Rb2MnF6 (Fm-3m) was studied in DFT-PBEsol, where its cell volume V (Z = 4) equals 606.3 Å³ and its volume per atom equals 16.84 Å³. SrPdNi4 (P-6m2) was studied in DFT-PBEsol, where its cell volume equals 88.91 Å³, its number of formula units Z equals 1 and its volume per atom equals 14.82 Å³. Within PET-OMAD-S (machine-learned potential), TiWMoAl (F-43m) is found to have a unit cell volume (Z = 4) of 244.4 Å³ and a volume per atom of 15.28 Å³. Within PET-OMat-S (machine-learned potential), Mo<sub>2</sub>IrPt<sub>5</sub> (Amm2, orthorhombic) is found to have a conventional cell volume of 245.9 Å³, a number of formula units Z of 2 and a volume per atom of 15.37 Å³. SnGe (P6<sub>3</sub>mc, hexagonal) was studied in DFT-PBE, where its volume of the unit cell equals 119.7 Å³ and its number of formula units Z equals 2. Hf3TiN2 (Amm2) was studied in DFT-r2SCAN, where its volume of the unit cell (12 atoms) equals 175.0 Å³. ordered Hg<sub>0.5</sub>Zn<sub>0.5</sub>Se (P3m1, trigonal) was studied in DFT-PBE, where its unit cell volume (12 atoms) equals 324.7 Å³ and its volume per atom equals 27.06 Å³. Within PET-MAD-S 1.6 (machine-learned potential), ZrV<sub>2</sub>C<sub>2</sub> (R-3m, rhombohedral) is found to have a unit cell volume (hexagonal axes, 15 atoms) of 177.0 Å³. HfAuAl (P-6m2) was studied in DFT-r2SCAN, where its unit cell volume (Z = 1) equals 53.63 Å³. Within MACE-MPA-0 (machine-learned potential), AgBaOH (P4/nmm, tetragonal) is found to have a unit cell volume of 132.1 Å³ and a number of formula units Z of 2. Within DFT-r2SCAN, TlThF5 (Cmcm) is found to have a unit cell volume of 469.6 Å³, a number of atoms in the cell of 28 and a volume per atom of 16.77 Å³. Within DFT-r2SCAN, Y<sub>10</sub>Ga<sub>3</sub>Sb<sub>3</sub> (P-62m, hexagonal) is found to have a unit cell volume (16 atoms) of 433.4 Å³. Ca<sub>2</sub>Eu<sub>3</sub>Br<sub>4</sub>F<sub>6</sub> (I4mm, tetragonal) was studied in r²SCAN+rVV10, where its conventional cell volume (30 atoms) equals 573.9 Å³. Within DFT-r2SCAN, beta-HgS is found to have a cell volume V (Z = 4) of 208.4 Å³. Within DFT-r2SCAN, Sr<sub>3</sub>AlAs<sub>3</sub> (Cmce, orthorhombic) is found to have a unit-cell volume (56 atoms) of 1614 Å³. C<sub>7</sub>H<sub>4</sub>ONBr (P2<sub>1</sub>, monoclinic) was studied in r²SCAN+rVV10, where its cell volume V equals 315.6 Å³, its number of formula units Z equals 2 and its volume per atom equals 11.27 Å³.